DFT results

We ran r2SCAN meta-GGA on Eu2BrClF2 (space group P4mm, No. 99) (at 600 kelvin) and found that its median free path (heat carriers) is 6.2 nm, its median speed (heat carriers) is 1.9 km/s and its median lifetime (heat carriers) is 3.1 ps.
When MgAs2 (space group I4122, No. 98) (at 300 kelvin) is calculated with r2SCAN meta-GGA, the median free path (heat carriers) is 69 nm, the median speed (heat carriers) is 2.1 km/s and the median lifetime (heat carriers) is 30 ps.
When D022 Pd3V (at 600 kelvin) is calculated with r2SCAN meta-GGA, the median free path (heat carriers) is 5.7 nm, the median speed (heat carriers) is 2.3 km/s and the median lifetime (heat carriers) is 2.4 ps.
When EuCdB5O10 (space group P21/c) (at 300 K) is calculated with r2SCAN meta-GGA, the median free path (heat carriers) is 37 nm, the median speed (heat carriers) is 2.8 km/s and the median lifetime (heat carriers) is 14 ps.
When HfLaSbO6 (space group P-31c, No. 163) (at 600 kelvin) is calculated with r2SCAN meta-GGA, the median free path (heat carriers) is 13 nm, the median speed (heat carriers) is 2.6 km/s and the median lifetime (heat carriers) is 4.7 ps.
We ran r2SCAN meta-GGA on double half-Heusler InNi2Ti2Sb (at 600 kelvin) and found that its median free path (heat carriers) is 46 nm, its median speed (heat carriers) is 2.9 km/s and its median lifetime (heat carriers) is 14 ps.
When B8O (space group Cm) (at 600 K) is calculated with r2SCAN meta-GGA, the median free path (heat carriers) is 100 nm, the median speed (heat carriers) is 8.1 km/s and the median lifetime (heat carriers) is 12 ps.
We ran r2SCAN meta-GGA on Ga2Sr5N4 (space group Cmce, No. 64) (at 600 kelvin) and found that its median free path (heat carriers) is 14 nm, its median speed (heat carriers) is 2.4 km/s and its median lifetime (heat carriers) is 5.9 ps.
When Sr3BN3 (space group P4/mmm, No. 123) (at 300 kelvin) is calculated with r2SCAN meta-GGA, the median free path (heat carriers) is 16 nm, the median speed (heat carriers) is 2.7 km/s and the median lifetime (heat carriers) is 6.1 ps.
We ran r²SCAN+rVV10 on HfCl4 (hafnium tetrachloride) (space group P2/c, No. 13) (at 300 kelvin) and found that its median free path (heat carriers) is 12 nm, its median speed (heat carriers) is 1.5 km/s and its median lifetime (heat carriers) is 7.9 ps.
We ran r²SCAN+rVV10 on suredaite (SnPbS3) (at 600 kelvin) and found that its median free path (heat carriers) is 8.6 nm, its median speed (heat carriers) is 1.7 km/s and its median lifetime (heat carriers) is 5.0 ps.
We ran r2SCAN meta-GGA on EuLiO2 (space group Pnma, No. 62) (at 300 kelvin) and found that its median free path (heat carriers) is 31 nm, its median speed (heat carriers) is 2.6 km/s and its median lifetime (heat carriers) is 8.8 ps.